Calculated properties

trigonal In2AlO2 (P-3m1) by r²SCAN → cell volume 75.10 Å³, number of atoms in the cell 5
rhombohedral MgAm6WO12 (R-3) by r2SCAN+U → unit-cell volume (hexagonal axes, Z = 3) 891.0 Å³
hexagonal CaNi2Ga9 (P6/mmm) by GGA-PBE → conventional cell volume 214.8 Å³, number of atoms in the cell 12
tetragonal PtPdGeSi (P4mm) by LDA → cell volume V 58.76 Å³, number of formula units Z 1
FeSi-type RuSi (P213) by r²SCAN → unit cell volume 104.1 Å³, number of atoms in the cell 8, volume per atom 13.02 Å³
monoclinic Mg2Zn2SiGeO8 (Cm) by r²SCAN → volume of the unit cell 301.7 Å³, number of atoms in the cell 28, volume per atom 10.78 Å³
monoclinic Bi2CrSbS6 (P21/m) by r2SCAN+rVV10 → cell volume (20 atoms) 448.0 Å³
wurtzite MgS (P63mc) by MACE-MPA-0 (machine-learned potential) → conventional cell volume 92.78 Å³, number of atoms in the cell 4
cubic AlIn3N4 (P-43m) by GGA-PBEsol → cell volume V (8 atoms) 112.6 Å³
monoclinic P2TaNbO8 (Pm) by GGA-PBE → cell volume 171.0 Å³, number of formula units Z 1, volume per atom 14.25 Å³
hexagonal Nb2NiAl3 (P63/mmc) by r²SCAN → volume of the conventional unit cell 177.0 Å³, number of formula units Z 2
cubic Cs2NaCoC6N6 (Fm-3m) by PET-OMat-S (machine-learned potential) → unit cell volume 1341 Å³, number of atoms in the cell 64